[r2SCAN] CaSbO3 in R3: minimum antimony–oxygen bond distance d_min = 1.98 Å, minimum calcium–oxygen bond distance d_min = 2.22 Å
[r2SCAN+rVV10] KNa2AcI6 in R3: minimum sodium–iodine bond distance d_min = 3.15 Å, minimum actinium–iodine bond distance d_min = 3.27 Å, minimum potassium–iodine bond distance d_min = 3.41 Å
[r2SCAN] Co4Ir in Imma: minimum Co–Co interatomic distance = 2.28 Å, minimum cobalt–iridium bond distance d_min = 2.51 Å
[r2SCAN+rVV10] Cs3NaBe2Cl8 in P-3m1: minimum beryllium–chlorine bond distance d_min = 1.97 Å, minimum sodium–chlorine bond distance d_min = 2.74 Å, minimum cesium–chlorine bond distance d_min = 3.36 Å
[r2SCAN+rVV10] C7H5ClN2O3 in P21/c: minimum hydrogen–nitrogen bond distance d_min = 1.01 Å, minimum carbon–hydrogen bond distance d_min = 1.08 Å, minimum oxygen–nitrogen bond distance d_min = 1.22 Å, minimum carbon–oxygen bond distance d_min = 1.24 Å, minimum C–C interatomic distance = 1.38 Å, minimum carbon–chlorine bond distance d_min = 1.71 Å
[r2SCAN+U] Ca4Mn3TiO10 in P1: minimum titanium–oxygen bond distance d_min = 1.77 Å, minimum manganese–oxygen bond distance d_min = 1.90 Å, minimum calcium–oxygen bond distance d_min = 2.29 Å
[r2SCAN] Sr6IrZn2 in P21/c: minimum strontium–iridium bond distance d_min = 2.89 Å, minimum strontium–zinc bond distance d_min = 3.29 Å
[r2SCAN+rVV10] GeSb4Se7 in P-3m1: minimum antimony–selenium bond distance d_min = 2.79 Å, minimum germanium–selenium bond distance d_min = 2.81 Å
[r2SCAN] LaMnSi in P4/nmm: minimum manganese–silicon bond distance d_min = 2.56 Å, minimum lanthanum–silicon bond distance d_min = 3.15 Å
[r2SCAN+U] pyroxene LiGe2VO6: minimum germanium–oxygen bond distance d_min = 1.71 Å, minimum vanadium–oxygen bond distance d_min = 1.92 Å, minimum lithium–oxygen bond distance d_min = 2.06 Å
[r2SCAN] Nb3Cr2Mn7 in R-3m: minimum Mn–Mn interatomic distance = 2.41 Å, minimum chromium–manganese bond distance d_min = 2.49 Å, minimum niobium–manganese bond distance d_min = 2.87 Å, minimum niobium–chromium bond distance d_min = 2.94 Å
[r2SCAN] Hg2GeSiP4 in I-4: minimum silicon–phosphorus bond distance d_min = 2.26 Å, minimum germanium–phosphorus bond distance d_min = 2.34 Å, minimum mercury–phosphorus bond distance d_min = 2.55 Å
[r2SCAN+rVV10] C19H18O in Cc: minimum carbon–hydrogen bond distance d_min = 1.08 Å, minimum carbon–oxygen bond distance d_min = 1.21 Å, minimum C–C interatomic distance = 1.33 Å
[r2SCAN] Mn4Pt15Ga in P4/mmm: minimum manganese–platinum bond distance d_min = 2.76 Å, minimum platinum–gallium bond distance d_min = 2.76 Å, minimum Pt–Pt interatomic distance = 2.76 Å
[r2SCAN+rVV10] CaSnAs in P4/nmm: minimum tin–arsenic bond distance d_min = 2.55 Å, minimum calcium–arsenic bond distance d_min = 2.96 Å
[r2SCAN+U] Ge2MoO6 in C2/c: minimum germanium–oxygen bond distance d_min = 1.73 Å, minimum molybdenum–oxygen bond distance d_min = 1.94 Å
[r2SCAN] CaMg2Zn2Ga2 in R-3m: minimum zinc–gallium bond distance d_min = 2.51 Å, minimum magnesium–gallium bond distance d_min = 2.85 Å, minimum calcium–zinc bond distance d_min = 3.27 Å
[r2SCAN] AgScF5 in Immm: minimum scandium–fluorine bond distance d_min = 1.99 Å, minimum silver–fluorine bond distance d_min = 2.02 Å
[r2SCAN] TaWNi6 in Pmm2: minimum Ni–Ni interatomic distance = 2.45 Å, minimum tantalum–nickel bond distance d_min = 2.51 Å, minimum tungsten–nickel bond distance d_min = 2.51 Å
[r2SCAN+U] Cs4PbNp3O12 in Im-3m: minimum neptunium–oxygen bond distance d_min = 1.91 Å, minimum lead–oxygen bond distance d_min = 2.53 Å, minimum cesium–oxygen bond distance d_min = 3.13 Å
[r2SCAN+U] Ba3PuTi2O9 in P-3m1: minimum titanium–oxygen bond distance d_min = 1.96 Å, minimum plutonium–oxygen bond distance d_min = 2.21 Å, minimum barium–oxygen bond distance d_min = 2.84 Å
[r2SCAN+rVV10] KPuTeSe in R3m: minimum plutonium–selenium bond distance d_min = 2.96 Å, minimum plutonium–tellurium bond distance d_min = 3.14 Å, minimum potassium–selenium bond distance d_min = 3.35 Å
[r2SCAN] Nb2RuIr in P4/mmm: minimum niobium–iridium bond distance d_min = 2.77 Å, minimum niobium–ruthenium bond distance d_min = 2.77 Å
[r2SCAN] In3Ga in Fm-3m: minimum indium–gallium bond distance d_min = 3.17 Å, minimum In–In interatomic distance = 3.17 Å
[r2SCAN+U] NaCuRhF6 in P42nm: minimum copper–fluorine bond distance d_min = 1.95 Å, minimum rhodium–fluorine bond distance d_min = 1.96 Å, minimum sodium–fluorine bond distance d_min = 2.15 Å
[r2SCAN] MgPt5Ga in P4/mmm: minimum platinum–gallium bond distance d_min = 2.55 Å, minimum magnesium–platinum bond distance d_min = 2.77 Å
[r2SCAN] Y3Ir in Pnma: minimum yttrium–iridium bond distance d_min = 2.74 Å
[r2SCAN+rVV10] LiAg2Br3 in Cc: minimum lithium–bromine bond distance d_min = 2.49 Å, minimum silver–bromine bond distance d_min = 2.66 Å
[r2SCAN] sodium orthophosphate in Pmn21: minimum phosphorus–oxygen bond distance d_min = 1.54 Å, minimum sodium–oxygen bond distance d_min = 2.22 Å
[r2SCAN] TiNbSnB in P-6m2: minimum titanium–boron bond distance d_min = 2.21 Å, minimum niobium–boron bond distance d_min = 2.26 Å, minimum niobium–tin bond distance d_min = 2.97 Å, minimum titanium–tin bond distance d_min = 2.97 Å
[r2SCAN+rVV10] K3CrPu2Se6 in C2/m: minimum chromium–selenium bond distance d_min = 2.65 Å, minimum plutonium–selenium bond distance d_min = 2.90 Å, minimum potassium–selenium bond distance d_min = 3.22 Å
[r2SCAN+rVV10] Ba6PSe2Cl3 in C2/m: minimum barium–phosphorus bond distance d_min = 3.13 Å, minimum barium–selenium bond distance d_min = 3.22 Å, minimum barium–chlorine bond distance d_min = 3.24 Å